We ran r2SCAN + SOC on orthorhombic In1 Li1 S1 Se1 (No. 24) and found that its energy separation between the VBM and the split-off band is 0.25 eV, its spin splitting ΔE_VB is 0.00 meV and its CB spin splitting is 0.00 meV.
When cubic perovskite rubidium magnesium trifluoride is calculated with r2SCAN + SOC, the energy separation between the VBM and the split-off band is 0.032 eV, the spin splitting ΔE_VB is 0.00 meV, the valence-band spin-splitting coefficient α is 0.00 eV Å, the CB spin splitting is 0.00 meV and the conduction-band spin-splitting coefficient α is 0.00 eV Å.
We ran r2SCAN + SOC on trigonal Al1 H1 Sn1 Sr1 (No. 156) and found that its energy separation between the VBM and the split-off band is 0.37 eV, its spin splitting ΔE_VB is 0.00 meV, its CB spin splitting is 0.00 meV and its conduction-band spin-splitting coefficient α is 0.11 eV Å.
We ran r2SCAN + SOC on monoclinic Mg2 Nb1 Pd3 Sb3 (No. 9) and found that its energy separation between the VBM and the split-off band is 0.12 eV, its spin splitting ΔE_VB is 0.00 meV, its valence-band spin-splitting coefficient α is 0.08 eV Å, its CB spin splitting is 0.00 meV and its conduction-band spin-splitting coefficient α is 0.11 eV Å.